Simulation summary

Within r2SCAN, rhombohedral Cu3Ni2 (R-3m, rhombohedral) is found to have a width of the hyperbolic region of 0.00 eV and an average interband dielectric loss factor ε″ over the 800–2500 nm band of 37.

orthorhombic NiSc (Pnma, orthorhombic) was studied in r2SCAN, where its width of the hyperbolic region equals 0.00 eV and its average interband dielectric loss factor ε″ over the 800–2500 nm band equals 39.

hexagonal AlLaSn (P-6m2, hexagonal) was studied in r2SCAN, where its width of the hyperbolic region equals 0.00 eV and its average interband dielectric loss factor ε″ over the 800–2500 nm band equals 43.

Within r2SCAN, Mg4IrZn (I4/mcm) is found to have a width of the hyperbolic region of 0.00 eV and an average interband dielectric loss factor ε″ over the 800–2500 nm band of 27.